DFT results

K₃CdGa₈ in I-4m2 / r2SCAN / total magnetic moment per atom: 0.0 μB/atom
SnS₂ (stannic sulfide), 2D form, two layers, parallel, S over a deeper S / HSEsol / ionization potential: 7.3 eV
Rb2CaSnPo4 in P2/m / r2SCAN+rVV10 / density ρ: 6.12 g cm⁻³ / E_compound − E_competing phases: 120 meV/atom / energy of cohesion: 2.95 eV atom⁻¹ / DOS(E_F): 0.27 per eV per atom
RaNbF6 in R-3m / r2SCAN / calculated direct band gap: 0.79 eV
Sn₂OS in P4/nmm / r2SCAN+rVV10 / maximum eigenvalue of the hole effective-mass tensor: 1.57 m_0 / vertical energy spacing from the valence band edge to the next band below: 1.50 eV / minimum CB to CB+1 separation ΔE_min around the CBM: 1.10 eV / smallest energy separation to the next band among states near the valence band maximum: 0.75 eV / average in-plane hole effective mass: 0.78 m_0
SrAlGeH in P3m1 / GLLB-SC / effective mass of electrons: 0.25 m_0
Zn2GeSiN4 in Pc / PBE / static dielectric constant: 11
WO₃ (tungstia) in R3c / r2SCAN, of the electrons alone / birefringence: 0.102 / refr. index: 2.351; vs expt.: WO3 (P21/c): size of the birefringence = 0.42 (single crystal, 298 K, maximum birefringence, modified Chaulnes method), refractive index = 2.3
ordered AgCd₀.₅Zn₀.₅ in P4/mmm / linear response in PBEsol / λ: 0.29
Rb₃Y₂CrO₆ in C2/m / r2SCAN (remark: the magnetic order is undecided) / total magnetic moment per atom: 0.2 μB/atom
CaTiO3 in R-3 / HSE06 / calculated band gap E_g: 5.5 eV; vs expt.: CaTiO3 (Pnma): band gap = 3.5 eV (approximate value)
Cu2O in Pn-3m, +1.5% uniaxial strain along [001] / PET-OMat-S (machine-learned potential) (remark: without LO-TO splitting) / highest phonon wavenumber at q = 0 (without LO–TO splitting): 625 cm-1; vs expt.: unstrained Cu2O (Pn-3m): highest zone-centre phonon = 79 meV (Γ4- (Γ15-) mode)